With PET-OMat-S (machine-learned potential), we obtain for Sc₄InC₂S [P6̄m2, no. 187] a unit cell volume of 137.8 Å³ and a number of formula units Z of 1. With CHGNet 0.3.0 (machine-learned potential), we obtain for W₃MoO₁₂ [Pmm2, no. 25] a unit cell volume of 231.7 Å³ and a number of formula units Z of 1. With r2SCAN, we obtain for Ca₃ZnPS₂Cl [Immm, no. 71] a unit cell volume of 357.8 Å³, a number of formula units Z of 2 and a volume per atom of 22.36 Å³. Calculations on SrIn₂As₂ [P6₃/mmc, no. 194] with BLYP yield a unit cell volume of 312.2 Å³ and a number of formula units Z of 2.